Calculated properties

cristobalite-like germanium diselenide (I-42d) / HSE06, on the structure from r2SCAN+rVV10 / ion-clamped dielectric constant from the HSE06 hybrid functional: 6.53